With HSE06+D3(BJ), we obtain for Mg$_{2}$VI$_{6}$ in C2/m a magnetic moment of 3.00 μB per formula unit.
With r2SCAN+rVV10, we obtain for Ga$_{19}$P$_{7}$Se$_{13}$ in Cm a magnetic moment of 0.00 μB per formula unit.
Calculations on SrGe2 in P-3m1 with rev-vdW-DF2 yield a magnetic moment of 0.00 μB per formula unit.
Calculations on HfMnO$_{4}$ in P2/c with HISS (remark: not the ground state) yield a magnetic moment of 3.0 μB per formula unit.